Simulation summary

Task: estimate the r2SCAN result for La4Ti2W7O27 (lanthanum titanium tungsten oxide) [P-3].
Answer: unit cell volume (Z = 2) 1051 Å³ and volume per atom 13.14 Å³

Q: What does r2SCAN give for K3SrPu2O9 [Cm]?
A: The cell volume V is 488.1 Å³ and the number of atoms in the cell is 30.

Q: What does r2SCAN give for intermetallic TiNbCo4 [F-43m]?
A: The unit cell volume (24 atoms) is 303.0 Å³.

Q: What does MACE-MPA-0 (machine-learned potential) give for CaMg2P2 (calcium magnesium phosphide) [P-3m1]?
A: The cell volume (Z = 1) is 107.6 Å³ and the volume per atom is 21.53 Å³.

Task: estimate the RPBE result for SnO2 [P6222].
Answer: unit cell volume (9 atoms) 213.7 Å³

Task: estimate the rev-vdW-DF2 result for Ge2Sb2O5 [P-3m1].
Answer: cell volume V (9 atoms) 132.6 Å³ and volume per atom 14.73 Å³

Q: What does PBEsol give for Ca2CdSeO6 [R-3]?
A: The unit cell volume (hexagonal axes, Z = 3) is 359.4 Å³.

Q: What does r2SCAN give for BeZn2P2 (beryllium zinc phosphide) [I41/amd]?
A: The cell volume (80 atoms) is 1320 Å³.